Simulation summary

orthorhombic MnN3Zn2 (space group Cmc21), (100) slab, 4.7-Å-thick slab / HSE03 (remark: not the ground state; doubtful: this k-mesh is coarse for a metal) / E_vac − E_CBM 3.98 eV
monoclinic AgO5TeV (space group P21/c), (001) slab, terminated by half a plane of O, with Te, Ag, O, O, O, V, half a plane of O and 2 O beneath, from the bulk band edges / DFT-HSE06 / E_vac − E_CBM 2.75 eV
Cl4NaOTa, neutral Va(Ta) in a sheet, supercell of 28 atoms / DFT (LDA) / E_vac − E_CBM 7.49 eV
Na2Mn3Cl8 (space group R-3m), (10-11) surface, ending in Na over 2 Cl, from the bulk band edges / r2SCAN+U / E_vac − E_CBM 2.40 eV
tetragonal Ag2CdSiTe4 (space group I-42m), (112) slab, terminated by 2 Te, with Te beneath, from the bulk band edges / DFT-HSE06 / E_vac − E_CBM 4.52 eV
monoclinic CaHK3O8P2 (space group C2/m), (100) slab, O-terminated, with K beneath, from the bulk band edges / DFT-HSE06 / E_vac − E_CBM 1.05 eV
monoclinic O4WZn (space group C2/c), (010) slab, terminated by 2 O, with Zn beneath, from the bulk band edges / r2SCAN+rVV10 / E_vac − E_CBM 4.37 eV
rhombohedral Ba2O16Zr7 (space group R-3), (11-23) slab, terminated by 2 O, with 3 O beneath, from the bulk band edges / DFT-r2SCAN / E_vac − E_CBM 2.14 eV
tetragonal BeGe2N4Zn (space group I-4), (110) slab, ZnGeN2-terminated, with N beneath, from the bulk band edges / DFT-HSE06 / E_vac − E_CBM 2.61 eV
trigonal B12BaH12 (space group P31c), (11-20) slab, terminated by half a plane of H, with half a plane of H, half a plane of H, B, H, B, B, half a plane of H and B beneath, from the bulk band edges / DFT-HSE06 / E_vac − E_CBM 1.46 eV
SrThCl6 (space group R-3), (10-10) surface, 5.9 Å film / DFT-PBEsol / E_vac − E_CBM 3.33 eV
monoclinic MnS4Se2W2 (space group Pc), (100) slab, S-terminated, with W, S and Se beneath, from the bulk band edges / DFT-HSE06 / E_vac − E_CBM 4.48 eV
NiRhF6 (space group R-3), (0001) surface, ending in half a plane of Ni over 3 F, from the bulk band edges / DFT-r2SCAN / E_vac − E_CBM 8.40 eV
monoclinic Bi2O4Zn (space group C2/m), (010) slab, 3.4-Å-thick slab / DFT-HSE06 / E_vac − E_CBM 3.18 eV
MgAl2O4 (space group Cmcm), (001) surface, ending in half a plane of O over Al, from the bulk band edges / DFT-HSE06 / E_vac − E_CBM 1.23 eV
rhombohedral Ba2C6CaN6O6 (space group R-3), (01-12) slab, terminated by O (out of BaO), with Ba (out of BaO) and C beneath, from the bulk band edges / DFT-r2SCAN / E_vac − E_CBM 1.50 eV
Ba3Ga10GeO20 (space group C2/m), (110) surface, ending in O over BaGa2O2, from the bulk band edges / DFT-HSE06 / E_vac − E_CBM 2.27 eV
Cs3U2O6(PO4) (space group C2/c), (100) surface, ending in O over Cs, from the bulk band edges / DFT-r2SCAN / E_vac − E_CBM 2.82 eV
triclinic Mg2O7Ta2 (space group P-1), (001) slab, O-terminated, with O and Ta beneath, from the bulk band edges / DFT-r2SCAN / E_vac − E_CBM 3.66 eV
tetragonal Hf3O10Sr4 (space group I4/mmm), (001) slab, O-terminated, with Sr beneath, from the bulk band edges / DFT-r2SCAN / E_vac − E_CBM 0.45 eV
FeSO4 (space group Pnma), (011) surface, ending in half a plane of FeO2 over O, from the bulk band edges / DFT-HSE06 / E_vac − E_CBM 3.19 eV
hexagonal H14Mg3Yb4 (space group P-62m), (20-21) slab, terminated by 2 H (out of 5 H), with H beneath, from the bulk band edges / DFT-r2SCAN / E_vac − E_CBM 2.29 eV
S2Sn, free-standing 2D crystal, biaxially strained in plane by -1.2% / DFT-r2SCAN / E_vac − E_CBM 5.08 eV
tetragonal CdS2Zn (space group P-4m2), (100) slab, ZnS-terminated, with CdS beneath, from the bulk band edges / DFT-HSE06 / E_vac − E_CBM 4.17 eV
GaF3 (space group R-3c), (10-14) surface, ending in F over GaF, from the bulk band edges / DFT-HSE06 / E_vac − E_CBM 5.96 eV
monoclinic Ba2CaH6O16P4 (space group P21/c), (011) slab, terminated by H (out of BaHO2), with BaO2 (out of BaHO2) and HO beneath, from the bulk band edges / DFT-r2SCAN / E_vac − E_CBM 0.38 eV
Sr4PtZr3O12 (space group P-1), (001) surface, ending in 2 O over 2 Zr, from the bulk band edges / DFT-r2SCAN / E_vac − E_CBM 2.87 eV
Cd4HgO5 (space group I4/m), (001) surface, 7.1 Å film / DFT-HSE06 (remark: doubtful) / E_vac − E_CBM 4.90 eV
monoclinic BiS6Sb3 (space group P21/m), (100) slab, Sb-terminated, with 2 S, Sb and S beneath, from the bulk band edges / r2SCAN+rVV10 / E_vac − E_CBM 4.20 eV
monoclinic Nb2O6Sr (space group C2/m), (10-1) slab, O-terminated, with O and Nb beneath, from the bulk band edges / DFT-HSE06 / E_vac − E_CBM 2.95 eV
BiIn2Te4 (space group P4/nnc), (100) surface, ending in Te over Te and BiIn2, from the bulk band edges / r2SCAN+rVV10 / E_vac − E_CBM 4.49 eV
Mg5CdS6 (space group C2/m), (111) surface, ending in Mg2S2 over MgCdS2, from the bulk band edges / DFT-HSE06 / E_vac − E_CBM 2.74 eV